| crystal | symmetry | functional | result |
|---|---|---|---|
| orthorhombic In(SH)Se | Cmc21 | r2SCAN+rVV10 | main component V_zz of the EFG tensor at In 6.85 ×10²¹ V/m²; η of the EFG at In 0.08; magnitude of the In quadrupole coupling constant 128 MHz; In NQR frequency ν_NQR (highest line) 21.3 MHz; main component V_zz of the EFG tensor at H 1.90 ×10²¹ V/m²; η of the EFG at H 0.03 |
| tetragonal Ta2NbV | P4/mmm | r2SCAN | main component V_zz of the EFG tensor at Ta -0.46 ×10²¹ V/m²; η of the EFG at Ta 0.00; magnitude of the Ta quadrupole coupling constant 35.6 MHz; Ta NQR frequency ν_NQR (highest line) 7.63 MHz; main component V_zz of the EFG tensor at Nb -1.95 ×10²¹ V/m²; η of the EFG at Nb 0.00 |
| CaSc2Te4 | Cmcm | r2SCAN+rVV10 | main component V_zz of the EFG tensor at Ca 2.34 ×10²¹ V/m²; η of the EFG at Ca 0.37; magnitude of the Ca quadrupole coupling constant 2.31 MHz; Ca NQR frequency ν_NQR (highest line) 0.488 MHz; main component V_zz of the EFG tensor at Sc -1.73 ×10²¹ V/m²; η of the EFG at Sc 0.16 |
| orthorhombic LiHf(CO3)(PO4) | Pmn21 | r2SCAN | main component V_zz of the EFG tensor at Li 0.34 ×10²¹ V/m²; η of the EFG at Li 0.09; magnitude of the Li quadrupole coupling constant 0.333 MHz; Li NQR frequency ν_NQR (highest line) 0.167 MHz; main component V_zz of the EFG tensor at Hf -8.23 ×10²¹ V/m²; η of the EFG at Hf 0.17 |
| orthorhombic Y3Sc | Pmmn | r2SCAN | main component V_zz of the EFG tensor at Sc 0.03 ×10²¹ V/m² |
| orthorhombic LaRu2GeC | Cmcm | r2SCAN | main component V_zz of the EFG tensor at C -2.98 ×10²¹ V/m²; η of the EFG at C 0.19 |
| rhombohedral Ag2ZrTeO6 | R-3 | r2SCAN | main component V_zz of the EFG tensor at Te -0.41 ×10²¹ V/m²; η of the EFG at Te 0.00; main component V_zz of the EFG tensor at O 10.8 ×10²¹ V/m²; η of the EFG at O 0.18; magnitude of the O quadrupole coupling constant 6.67 MHz; O NQR frequency ν_NQR (highest line) 1.99 MHz |
| Ag5BiS6 | C2/m | r2SCAN | main component V_zz of the EFG tensor at Bi -11.8 ×10²¹ V/m²; η of the EFG at Bi 0.30; magnitude of the Bi quadrupole coupling constant 120 MHz; Bi NQR frequency ν_NQR (highest line) 19.8 MHz |
| orthorhombic Sc2SnP | Cmcm | r2SCAN | main component V_zz of the EFG tensor at Sn -15.2 ×10²¹ V/m²; η of the EFG at Sn 0.98; main component V_zz of the EFG tensor at P -3.77 ×10²¹ V/m²; η of the EFG at P 0.01 |
| tetragonal Sr2Au4ZnAl3 | P-4m2 | r2SCAN | main component V_zz of the EFG tensor at Sr 1.38 ×10²¹ V/m²; η of the EFG at Sr 0.87; magnitude of the Sr quadrupole coupling constant 10.2 MHz; Sr NQR frequency ν_NQR (highest line) 1.59 MHz; main component V_zz of the EFG tensor at Zn 3.85 ×10²¹ V/m²; η of the EFG at Zn 0.00 |
| orthorhombic ZrFeSi2 | Pnma | r2SCAN | main component V_zz of the EFG tensor at Zr -6.35 ×10²¹ V/m²; η of the EFG at Zr 0.14; magnitude of the Zr quadrupole coupling constant 27.0 MHz; Zr NQR frequency ν_NQR (highest line) 8.07 MHz; main component V_zz of the EFG tensor at Fe 2.71 ×10²¹ V/m²; η of the EFG at Fe 0.82 |
| rhombohedral Ag6Zn12Al | R-3 | r2SCAN | main component V_zz of the EFG tensor at Ag 4.20 ×10²¹ V/m²; η of the EFG at Ag 0.17; main component V_zz of the EFG tensor at Al 0.88 ×10²¹ V/m²; η of the EFG at Al 0.00; magnitude of the Al quadrupole coupling constant 3.11 MHz; Al NQR frequency ν_NQR (highest line) 0.933 MHz |